Calculated properties

Calculations on FeErSi (space group P4/nmm, #129) with PBE yield a modulus of elasticity in shear of 61 GPa and a Young's modulus of 153 GPa. Calculations on AlCoO₃ (space group R3c, #161) with r2SCAN+U yield a modulus of elasticity in shear of 167 GPa and a Young's modulus of 414 GPa. With r2SCAN, we obtain for SnPdNiY (space group F4̄3m, #216) a modulus of elasticity in shear of 11 GPa and a Young's modulus of 32 GPa. Calculations on AlBe₃Ni₂ (space group P6/mmm, #191) with r2SCAN yield a modulus of elasticity in shear of 101 GPa and a Young's modulus of 250 GPa. Calculations on Al₂MnBeO₆ (space group Pmn2₁, #31) with r2SCAN+U yield a modulus of elasticity in shear of 145 GPa and a Young's modulus of 356 GPa. Calculations on Ba₂NF (space group R3̄m, #166) with r2SCAN+rVV10 yield a modulus of elasticity in shear of 26.7 GPa and a Young's modulus of 69.1 GPa. With r2SCAN, we obtain for Bi₂YO₄Cl (space group P4/mmm, #123) a modulus of elasticity in shear of 40.8 GPa and a Young's modulus of 104 GPa. Calculations on WAcLuO₆ (space group P6̄c2, #188) with r2SCAN yield a modulus of elasticity in shear of 44 GPa and a Young's modulus of 117 GPa. Calculations on NiTiSb (space group F4̄3m, #216) with r2SCAN yield a modulus of elasticity in shear of 66 GPa and a Young's modulus of 170 GPa. With r2SCAN, we obtain for InPt₂Lu (space group C2/m, #12) a modulus of elasticity in shear of 23 GPa and a Young's modulus of 64 GPa. Calculations on TaNdO₄ (space group P2₁/c, #14) with r2SCAN yield a modulus of elasticity in shear of 50 GPa and a Young's modulus of 136 GPa. With r2SCAN, we obtain for GdCuAu (space group Pnma) a modulus of elasticity in shear of 22.3 GPa and a Young's modulus of 62.1 GPa. Calculations on U₂AsN₂ (space group P3̄m1, #164) with r2SCAN yield a modulus of elasticity in shear of 78 GPa and a Young's modulus of 197 GPa. Calculations on NaBa2Ag6 (space group P6/mmm) with r2SCAN yield a modulus of elasticity in shear of 15 GPa and a Young's modulus of 40 GPa. With r2SCAN, we obtain for Co₂MnNb (space group Fm3̄m, #225) a modulus of elasticity in shear of 94 GPa and a Young's modulus of 242 GPa. Calculations on ScMgNi2 (space group Fm-3m) with r2SCAN yield a modulus of elasticity in shear of 39 GPa and a Young's modulus of 103 GPa. With r2SCAN, we obtain for PdLuGe₂ (space group Immm, #71) a modulus of elasticity in shear of 40.4 GPa and a Young's modulus of 108 GPa. Calculations on Be₂WB₂ (space group I4/mmm, #139) with r2SCAN yield a modulus of elasticity in shear of 185 GPa and a Young's modulus of 445 GPa. Calculations on NiHfB₄ (space group Cmmm, #65) with r2SCAN yield a modulus of elasticity in shear of 155 GPa and a Young's modulus of 387 GPa. Calculations on NiCoTi₄ (space group P4/mmm, #123) with r2SCAN yield a modulus of elasticity in shear of 71.6 GPa and a Young's modulus of 185 GPa. With r2SCAN, we obtain for PdNiSi (space group Pnma, #62) a modulus of elasticity in shear of 65.1 GPa and a Young's modulus of 177 GPa. Calculations on Th₂CO₂ (space group P3̄m1, #164) with r2SCAN yield a modulus of elasticity in shear of 84 GPa and a Young's modulus of 216 GPa. Calculations on MgBeMnO4 (space group Pnma) with r2SCAN+U yield a modulus of elasticity in shear of 107 GPa and a Young's modulus of 265 GPa. Calculations on CaSbO₂I (space group P2₁/m, #11) with r2SCAN+rVV10 yield a modulus of elasticity in shear of 18 GPa and a Young's modulus of 48.2 GPa. With r2SCAN, we obtain for LaCl2F (space group C2/c) (no spin) a modulus of elasticity in shear of 19 GPa and a Young's modulus of 50 GPa. With r2SCAN, we obtain for LiAlC₂O₆ (space group R3̄, #148) a modulus of elasticity in shear of 59 GPa and a Young's modulus of 144 GPa. Calculations on GdAl3 (space group Pm-3m) with r2SCAN yield a modulus of elasticity in shear of 71 GPa and a Young's modulus of 165 GPa. With r2SCAN, we obtain for InZr₂Hf₂ (space group Cmmm, #65) a modulus of elasticity in shear of 51 GPa and a Young's modulus of 131 GPa. With r2SCAN, we obtain for HoS (space group Fm3̄m, #225) a modulus of elasticity in shear of 50 GPa and a Young's modulus of 130 GPa. Calculations on Ir₂VLi (space group Fm3̄m, #225) with r2SCAN yield a modulus of elasticity in shear of 130 GPa and a Young's modulus of 332 GPa. Calculations on GaZrPd₂ (space group Fm3̄m, #225) with r2SCAN yield a modulus of elasticity in shear of 8 GPa and a Young's modulus of 22 GPa. Calculations on BiInNa₂ (space group Fm3̄m, #225) with r2SCAN yield a modulus of elasticity in shear of 19.7 GPa and a Young's modulus of 47 GPa.